First-principles data

r2SCAN with HSE06 band edges gives the Cl(O) defect in Bi3ScO6 (bismuth scandium oxide) (R-3) (Wyckoff position 18f (0.05, 0.2, 0.39), at the chemical potential limit most favorable to the defect) a formation energy for EF in the middle of the band gap of 1.69 eV. DFT-r2SCAN predicts that intermetallic Sr3Ni2Sn3 (C2/m) has a 3d orbital population per Ni atom (occupied states) of 9.0, an occupied Ni 3d band center relative to the Fermi level of -1.70 eV, a 5s orbital population per Sn atom (occupied states) of 1.7, an occupied Sn 5s band center relative to the Fermi level of -7.28 eV, a 5p orbital population per Sn atom (occupied states) of 3.5 and an occupied Sn 5p band center relative to the Fermi level of -2.06 eV. r2SCAN+rVV10 predicts that Ni(001) on In2O3(11−20) (corundum structure) has an interlayer distance at the interface of 1.29 Å. r2SCAN+rVV10 gives KZr3N4 (potassium zirconium nitride) (R-3m) a G-modulus of 100 GPa and an E of 249 GPa. DFT-r2SCAN predicts that LiAl2PS2 (Pnnm) has a largest eigenvalue of κ_lat (r2SCAN, phonon BTE, T = 300 K) of 31.89 W m-1 K-1. DFT-r2SCAN gives MgPH (C2) a m*h,b of 0.48 m₀ and a mh* (∥ a) of 0.68 m₀. DFT-r2SCAN predicts that intermetallic Y3NiIn2Ga3 (P-62m) has a bulk modulus B of 75 GPa. PBEsol + spin-orbit coupling predicts that intermetallic Ir2NbAl (P4/mmm) has a plasma frequency of 6.4 eV, a ⟨v_F²⟩^(1/2) of 0.70 ×10⁶ m/s, a spin-summed density of states at the Fermi energy of 0.45 per eV per atom, an electron-phonon coupling strength of 0.46, an electron–phonon transport coupling constant λtr of 0.44 and a median phonon energy weighted by α_tr²F(ω)/ω of 16 meV. DFT-r2SCAN gives FeCuO3 (iron copper oxide) (R-3) (remark: not the ground state) a largest local spin magnetic moment μ_spin of 1.891 μB. PET-MAD-S 1.6 (machine-learned potential) predicts that alpha′-InAg3 (Pm-3m) (under +1.12% shear between [001] and [110]) has a ΔE vs. the undeformed cell of 0.244 meV atom⁻¹ and a shear stress σs of 0.364 GPa. DFT-HSE06 predicts that intermetallic TaRuNiCu (Pmmm) has a lowest zone-centre optic mode frequency (negative when imaginary) of 130.7 cm^-1. DFT-r2SCAN predicts that Ca2ZrIr4Ge3 (calcium zirconium iridium germanide) (P-4m2) has a plasma energy of 3.00 eV, an rms electron group velocity at EF of 3.75 ×10⁵ m/s, an electrical resistivity times electron MFP of 21.5 ×10⁻¹⁶ Ω m², a lowest plasma frequency ωp of 2.08 eV, an ωp,max of 3.37 eV and a figure of merit ρλ along the optimal transport axis of 16.7 ×10⁻¹⁶ Ω m². r2SCAN+rVV10 gives a self-localized electron in V2O5 (divanadium pentoxide) (Pnma) a self-trapping energy of 0.22 eV, a level depth from the CBM (E_CBM − E) of 0.70 eV and a structural distortion energy ΔE_dist of 0.48 eV. DFT-r2SCAN gives NaGd4S5 (sodium gadolinium sulfide) (Immm) a bulk modulus B of 78 GPa. DFT-PBEsol predicts that ordered Hg0.4Zn0.6S (R3m) has a lowest zone-centre optic mode frequency (negative when imaginary) of 23.04 cm^-1. DFT-r2SCAN gives In2CuGeO6 (P1) a formation energy relative to the convex hull of 78 meV atom⁻¹, an atomisation energy per atom of 4.51 eV/atom and a crystal density of 6.90 g/cm³. r2SCAN+U predicts that NaMnPdO4 (sodium manganese palladium oxide) (Imma) has an EFG tensor eigenvalue Vzz for Na of 0.22 ×10²¹ V/m², a quadrupole asymmetry parameter for sodium of 0.63, an absolute value of eQV_zz/h at the sodium nucleus of 0.544 MHz, a highest zero-field quadrupole resonance frequency of the Na nuclei of 0.289 MHz, an EFG tensor eigenvalue Vzz for Mn of -4.77 ×10²¹ V/m² and a quadrupole asymmetry parameter for manganese of 0.80. r2SCAN+rVV10 gives HfVSe4 (hafnium vanadium selenide) (C2/m) a ⟨q_Bader⟩(Hf) of 2.02 e, a ⟨q_Bader⟩(V) of 1.43 e and a ⟨q_Bader⟩(Se) of -0.86 e. r2SCAN shifted to the HSE06 gap predicts that ZrCu2Se2S (C2/m) has a calculated E_onset − Eg of 0.43 eV, a threshold energy for direct absorption of 10 per micrometer of 2.12 eV, a coefficient of direct absorption for 589 nm light of 9.3 per μm and a η_max of an ideal 0.5 μm thick solar cell (direct transitions only) of 21.3 %. DFT-r2SCAN gives intermetallic Ti2Ag (I4/mmm) a bulk modulus B of 121 GPa. r2SCAN+rVV10 predicts that a fcc Pt(111)/body-centered tetragonal In(110) junction has an ideal work of separation of 3.16 J m-2, a minimum interfacial distance of 2.63 Å and a V_CPD of 1.72 eV. r2SCAN+U predicts that Ni2ScTaO6 (R3) (at 600 K) has a lattice contribution to the thermal conductivity along a within one grain of size 100 nm of 3.1 W m-1 K-1, a κL along b in a single 100 nm grain of 3.1 W m-1 K-1 and a c-axis lattice thermal conductivity of a single 100 nm grain of 3.1 W m-1 K-1. DFT-r2SCAN predicts that Hf2Ru3Si4 (hafnium ruthenium silicide) (C2/c) has a g(EF) of 0.34 per eV per atom. r2SCAN+U gives Mg2NiO3 (magnesium nickel oxide) (P-3m1) a bulk modulus B of 181 GPa. DD-RSH-CAM predicts that a praseodymium-for-silver substitution in AgF6GaMg (P-31c, #163) (remark: further charges may be stable; 4f levels left out) has a transition level ε(+1/+2) measured from the VBM of 6.99 eV and a transition level ε(+1/+2) measured down from the CBM of 1.64 eV. evGW@r2SCAN gives GaTl3O4Cl4 (Fmm2) a calculated band gap of 2.44 eV. DFT-r2SCAN predicts that intermetallic NbMn4Pt15 (P4/mmm) has a magnetic moment of 0.95 μB per atom. DFT-PBEsol gives Mn4SSe2Te (Pmm2) (pressurized to 2 GPa) an average DOS within approximately ±0.2 eV of the Fermi level of 0.703 states/eV per atom, a spin polarization near EF of -32.42 % and a largest local spin magnetic moment μ_spin of 4.120 μB. DFT-r2SCAN gives intermetallic ZrAgIn (P63/mmc) a plasma energy of 4.41 eV, an rms electron group velocity at EF of 4.54 ×10⁵ m/s, an electrical resistivity times electron MFP of 12.1 ×10⁻¹⁶ Ω m², a lowest plasma frequency ωp of 2.74 eV, an ωp,max of 6.58 eV and a figure of merit ρλ along the optimal transport axis of 5.47 ×10⁻¹⁶ Ω m². DFT-r2SCAN gives Y6CoSe5 (yttrium cobalt selenide) (C2/m) a g(EF) of 0.38 per eV per atom. r2SCAN+rVV10 gives a cubic Si(111)/monoclinic BiVO4(110) junction a minimum interfacial distance of 1.66 Å. SCAN gives LaCu2AsP (I4mm) (on the lattice of LaRu2AsP) an average DOS within approximately ±0.2 eV of the Fermi level of 0.333 states/eV per atom.